{"formula": "rhombohedral KRhBr6", "sg": "R-3", "xc": "PBEsol+DMFT", "electronic specific heat coefficient [mJ/(mol K²)]": 24.800}
{"formula": "monoclinic NbFeS5", "sg": "P2_1/m", "xc": "PBEsol+DMFT", "remark": "doubtful: the cell's symmetry or starting geometry may have kept it from a lower structure", "electronic specific heat coefficient [mJ/(mol K²)]": 20.741}
{"formula": "LiPd2Au9", "sg": "P-3m1", "xc": "PBEsol+DMFT", "electronic specific heat coefficient [mJ/(mol K²)]": 8.65}
{"formula": "tetragonal CaRuB", "sg": "P4/nmm", "xc": "PBEsol+DMFT", "electronic specific heat coefficient [mJ/(mol K²)]": 4.905}
{"formula": "Sc3Ni2Zn", "sg": "P4/mmm", "xc": "PBEsol+DMFT", "electronic specific heat coefficient [mJ/(mol K²)]": 11.268}
{"formula": "trigonal Mo3Co4Sn2", "sg": "P-3m1", "xc": "PBEsol+DMFT", "electronic specific heat coefficient [mJ/(mol K²)]": 104.13}
{"formula": "orthorhombic SrCaNb2O6", "sg": "Pmn2_1", "case": "+2.25% [010] uniaxial strain, lateral dimensions fixed", "xc": "PBEsol+DMFT", "electronic specific heat coefficient [mJ/(mol K²)]": 12.53}
{"formula": "tetragonal Ni2AgGa", "sg": "I4/mmm", "xc": "PBEsol+DMFT", "electronic specific heat coefficient [mJ/(mol K²)]": 4.472}
{"formula": "tetragonal TaPd2In", "sg": "P4/mmm", "xc": "PBEsol+DMFT", "electronic specific heat coefficient [mJ/(mol K²)]": 6.968}
{"formula": "orthorhombic Zr2VN3", "sg": "Amm2", "xc": "PBEsol+DMFT", "electronic specific heat coefficient [mJ/(mol K²)]": 10.782}
{"formula": "tetragonal FeSi2", "case": "(001)-oriented surface, 10.2 Å thick film", "xc": "PBEsol+DMFT", "electronic specific heat coefficient [mJ/(mol K²)]": 3.996}
{"formula": "tetragonal ZrNi4Zn2Ge", "sg": "P4/mmm", "xc": "PBEsol+DMFT", "electronic specific heat coefficient [mJ/(mol K²)]": 13.064}
{"formula": "orthorhombic Y4Co3Zn", "sg": "Pmm2", "case": "biaxial ε∥ = -0.5%, (010) plane", "xc": "PBEsol+DMFT", "electronic specific heat coefficient [mJ/(mol K²)]": 37.688}
{"formula": "VNi", "sg": "Pm-3m", "xc": "PBEsol+DMFT", "electronic specific heat coefficient [mJ/(mol K²)]": 16.332}
{"formula": "rhombohedral TiTa3Nb2N6", "sg": "R32", "xc": "PBEsol+DMFT", "electronic specific heat coefficient [mJ/(mol K²)]": 9.72}
{"formula": "rhombohedral FeCu2Al4", "sg": "R-3m", "case": "(0001)-oriented surface, 13.2 Å thick film", "xc": "PBEsol+DMFT", "electronic specific heat coefficient [mJ/(mol K²)]": 13.909}
{"formula": "ZrCo2As2", "sg": "P4/nmm", "case": "(100) surface, 4.0 Å film", "xc": "PBEsol+DMFT", "electronic specific heat coefficient [mJ/(mol K²)]": 6.320}
{"formula": "hexagonal Pd2Co3In3", "sg": "P-62m", "xc": "PBEsol+DMFT", "electronic specific heat coefficient [mJ/(mol K²)]": 241.28}
{"formula": "hexagonal NiCo6Pt", "sg": "P-6m2", "xc": "PBEsol+DMFT", "electronic specific heat coefficient [mJ/(mol K²)]": 138.32}
{"formula": "HfNbCAl", "sg": "P63mc", "xc": "PBEsol+DMFT", "electronic specific heat coefficient [mJ/(mol K²)]": 2.596}
{"formula": "orthorhombic Zr6AlCrO2", "sg": "Amm2", "xc": "PBEsol+DMFT", "electronic specific heat coefficient [mJ/(mol K²)]": 20.27}
{"formula": "TiZnAl", "sg": "P63/mmc", "xc": "PBEsol+DMFT", "electronic specific heat coefficient [mJ/(mol K²)]": 4.485}
{"formula": "orthorhombic Co2RuNiCu3", "sg": "Fmm2", "xc": "PBEsol+DMFT", "electronic specific heat coefficient [mJ/(mol K²)]": 73.78}
{"formula": "orthorhombic VCuPd2", "sg": "F222", "xc": "PBEsol+DMFT", "electronic specific heat coefficient [mJ/(mol K²)]": 26.576}